crystal	space group	case	measured	theory	result
V6RhSi	Pm-3	-	-	r²SCAN	lowest optical phonon at the zone centre (negative if imaginary) 167.3 cm⁻¹; mean linear thermal expansion coefficient at 300 K 7.087 10⁻⁶/K; mean Grüneisen parameter at 300 K 1.591; heat capacity at constant pressure at 300 K 187.52 J/(mol K); entropy at 298.15 K 205.44 J/(mol K)
BaCoC	Pnma	-	-	r²SCAN	energy above hull 121 meV/atom; cohesive energy 4.75 eV/atom; states at Fermi level 0.54 per eV per atom; unenhanced Sommerfeld coefficient 3.78 mJ/(mol K²); density 5.95 g/cm³
CuNiSb2	P-3m1	-	-	PBEsol+DMFT	electronic heat capacity coefficient γ 3.788 mJ/(mol K²)
Hf2NbC3	Pnma	-	-	r²SCAN	energy above hull 5 meV/atom; cohesive energy 7.95 eV/atom; states at Fermi level 0.24 per eV per atom; unenhanced Sommerfeld coefficient 3.36 mJ/(mol K²); density 11.18 g/cm³; formation energy with spin-orbit coupling -0.949 eV/atom
CaHf4Se8	R-3m	-	-	r2SCAN+rVV10	energy above hull 8 meV/atom; cohesive energy 5.52 eV/atom; states at Fermi level 0.31 per eV per atom; unenhanced Sommerfeld coefficient 9.5 mJ/(mol K²); density 6.98 g/cm³; formation energy with spin-orbit coupling -1.629 eV/atom
Cu-doped AgIn2 (Cu on 3/8 Ag sites)	-	-	-	r²SCAN	volume change on forming from the elements -5.45 %; heat of formation -0.0337 eV/atom; energy above competing phases 0.00038 eV/atom
Mn2CoPt9	P4/mmm	-	-	r²SCAN	energy above hull 4 meV/atom; cohesive energy 5.58 eV/atom; states at Fermi level 0.77 per eV per atom; unenhanced Sommerfeld coefficient 21.8 mJ/(mol K²); density 17.99 g/cm³; formation energy with spin-orbit coupling -0.363 eV/atom
Mo2Au	I4/mmm	at 5 GPa	-	PBEsol+DMFT	electronic heat capacity coefficient γ 5.679 mJ/(mol K²)
NbNiRhZn	I-4m2	-	-	r²SCAN	energy above hull 30 meV/atom; cohesive energy 4.90 eV/atom; states at Fermi level 0.33 per eV per atom; unenhanced Sommerfeld coefficient 3.16 mJ/(mol K²); density 9.67 g/cm³
Ca2NiNbO6	P2_1/m	-	-	r2SCAN+U	energy above hull 44 meV/atom; states at Fermi level 0.17 per eV per atom; unenhanced Sommerfeld coefficient 4.0 mJ/(mol K²); density 4.76 g/cm³
Ag2MgF8	P2_1/c	-	-	r²SCAN	isochoric heat capacity (50 K) 53 J/(mol K); isochoric heat capacity (100 K) 117 J/(mol K); isochoric heat capacity (200 K) 192 J/(mol K); isochoric heat capacity (298 K) 228 J/(mol K); isochoric heat capacity (600 K) 261 J/(mol K); isochoric heat capacity (1000 K) 270 J/(mol K)
B1 BaO	-	-	linear thermal expansion coefficient 17.8 10⁻⁶/K (cubic), Grüneisen parameter 1.56, bulk modulus 66.2 GPa (6-coordinated), heat capacity 47 J/(mol K) (298 K)	first-order quasi-harmonic phonons in HSE06 (with r2SCAN's k-mesh correction)	mean linear thermal expansion at 300 K by HSE06 17.3 10⁻⁶/K; mean linear thermal expansion from 300 to 1000 K by HSE06 17.8 10⁻⁶/K; mean Grüneisen parameter at 300 K by HSE06 2.09; thermal pressure coefficient at 300 K by HSE06 3.84 MPa/K; Reuss bulk modulus at 300 K by HSE06 70.6 GPa; heat capacity at constant pressure at 300 K by HSE06 48.6 J/(mol K)
ScCoAs	P21/m	-	-	r²SCAN	energy above hull 153 meV/atom; cohesive energy 4.78 eV/atom; states at Fermi level 0.43 per eV per atom; unenhanced Sommerfeld coefficient 3.03 mJ/(mol K²); density 6.57 g/cm³
RhIr	C2/m	-	-	r²SCAN	energy above hull 62 meV/atom; cohesive energy 6.25 eV/atom; states at Fermi level 1.27 per eV per atom; unenhanced Sommerfeld coefficient 5.98 mJ/(mol K²); density 17.5 g/cm³; formation energy with spin-orbit coupling 0.022 eV/atom
Cs2SiSe4	C2/m	-	-	r2SCAN+rVV10	vibrational entropy (50 K) 70.0 J/(mol K); vibrational entropy (100 K) 146.3 J/(mol K); vibrational entropy (200 K) 244.3 J/(mol K); vibrational entropy (298 K) 308.0 J/(mol K); vibrational entropy (600 K) 425.6 J/(mol K); vibrational entropy (1000 K) 513.8 J/(mol K)
Sc2TiO5	Pnma	-	-	r²SCAN	vibrational entropy (50 K) 7.2 J/(mol K); vibrational entropy (100 K) 30.4 J/(mol K); vibrational entropy (200 K) 88.8 J/(mol K); vibrational entropy (298 K) 142.4 J/(mol K); vibrational entropy (600 K) 261.6 J/(mol K); vibrational entropy (1000 K) 358.4 J/(mol K)
TeSe3O	P1	-	-	r2SCAN+rVV10, harmonic, at constant volume	harmonic heat capacity at 298 K by r2SCAN 113.5 J/(mol K)
Sm4MgGa6Al6	Im-3m	-	-	r2SCAN, quasi-harmonic to first order, at constant pressure, with the electrons' part, if any	heat capacity at constant pressure at 300 K by r2SCAN 413 J/(mol K)
alpha-PbO2-type CaCl2	-	-	CaCl2 (Pnnm): linear thermal expansion coefficient 22.3 10⁻⁶/K (300 to 463 K), heat capacity 72.9 J/(mol K) (single crystal, 298 K); CaCl2 (hydrophilite, Pnnm): standard entropy 104.6 J/(mol K) (298.15 K)	PET-OMAD-S (machine-learned potential)	lowest optical phonon at the zone centre (negative if imaginary) 44.01 cm⁻¹; mean linear thermal expansion coefficient at 300 K 8.899 10⁻⁶/K; mean Grüneisen parameter at 300 K 0.542; heat capacity at constant pressure at 300 K 71.28 J/(mol K); entropy at 298.15 K 111.54 J/(mol K)
ScRhAu2	P4/mmm	-	-	PBEsol+DMFT	electronic heat capacity coefficient γ 1.860 mJ/(mol K²)
CoAlO3	R3c	-	-	first-order quasi-harmonic phonons in HSE06 (with r2SCAN's k-mesh correction)	mean linear thermal expansion at 300 K by HSE06 4.8 10⁻⁶/K; mean linear thermal expansion from 300 to 1000 K by HSE06 6.8 10⁻⁶/K; mean Grüneisen parameter at 300 K by HSE06 1.21; thermal pressure coefficient at 300 K by HSE06 3.77 MPa/K; Reuss bulk modulus at 300 K by HSE06 259.1 GPa; heat capacity at constant pressure at 300 K by HSE06 80.0 J/(mol K)
sulfoapatite Ba10(PO4)6S	-	-	-	r²SCAN	isochoric heat capacity (50 K) 226 J/(mol K); isochoric heat capacity (100 K) 430 J/(mol K); isochoric heat capacity (200 K) 627 J/(mol K); isochoric heat capacity (298 K) 746 J/(mol K); isochoric heat capacity (600 K) 914 J/(mol K); isochoric heat capacity (1000 K) 980 J/(mol K)
InTa3N6	C2/m	-	-	PET-MAD, harmonic, at constant volume, on a structure that the potential relaxed and DFT didn't	harmonic heat capacity at 298 K by a learned potential 184 J/(mol K)
SrMnCoP2	I-4m2	-	-	PBEsol+DMFT	electronic heat capacity coefficient γ 7.350 mJ/(mol K²)